Crystal & Symmetry & Functional & Result \\
\hline
Pd$_{4}$S$_{3}$O & I$\bar{4}$2m, #121 & r²SCAN & unit cell volume 272.2 Å³; number of formula units Z 2 \\
NaPd$_{2}$ & P6$_{3}$/mmc, #194 & PET-MAD-S 1.6 (machine-learned potential) & cell volume V (Z = 8) 426.0 Å³ \\
delafossite copper indium oxide & R$\bar{3}$m, #166 & MS2 & unit cell volume (hexagonal axes, Z = 3) 164.0 Å³ \\
PbSiH$_{8}$ & Amm2, #38 & PBEsol & volume of the conventional unit cell 184.8 Å³; number of formula units Z 2 \\
ZrTeFI & Pm & PET-MAD-S 1.6+D3(BJ) (machine-learned potential) & cell volume V 200.3 Å³; number of atoms in the cell 8 \\
NaV(NH3)O3 & P63 & r²SCAN & unit cell volume 191.3 Å³; number of atoms in the cell 18 \\
SnGeSSe & Pmn2$_{1}$, #31 & vdW-DF3-opt1 & unit cell volume 186.7 Å³; number of formula units Z 2 \\
ferrous perrhenate & P2$_{1}$, #4 & r²SCAN+U & cell volume V (44 atoms) 752.8 Å³ \\
IrLaGe & P4/nmm, #129 & PBEsol & unit cell volume 127.7 Å³; number of formula units Z 2 \\
C$_{8}$H$_{16}$N$_{4}$S$_{2}$ & C2/c, #15 & r²SCAN+rVV10 & unit cell volume 1084 Å³; number of formula units Z 4 \\
Ni$_{3}$PdSi$_{4}$ & Pm, #6 & r²SCAN & conventional cell volume 101.2 Å³; number of formula units Z 1 \\
CuCo$_{3}$Se$_{4}$S$_{4}$ & C2/m, #12 & r²SCAN+rVV10 & cell volume V 401.4 Å³; number of atoms in the cell 24; volume per atom 16.73 Å³ \\